First-principles data

Crystal	Space group	Functional	Calculated surface Eg with a semi-local functional [eV]
CaHf4N6	No. 63	a search for surface states (r2SCAN)	0.65